{"compound": "triclinic NbMn2MgO6", "space_group": "No. 1", "method": "r2SCAN+rVV10", "volume of the conventional unit cell [Å³]": 108.1, "number of formula units Z": 1}
{"compound": "tetragonal LiY2Sb4", "space_group": "No. 115", "method": "optPBE-vdW", "cell volume V (7 atoms) [Å³]": 183.5}
{"compound": "FrHg2", "space_group": "Imma", "method": "r2SCAN", "cell volume V [Å³]": 484.2, "number of formula units Z": 4}
{"compound": "hexagonal ZnAg3", "space_group": "No. 194", "method": "HSE06", "cell volume V (8 atoms) [Å³]": 135.4}